With GGA-PBEsol, we obtain for KRbAg$_2$O$_4$ in Amm2 (under 10 GPa) (remark: doubtful) a direction-averaged optical dielectric constant of 5.168 and a n$_∞$ (orientational average) of 2.273.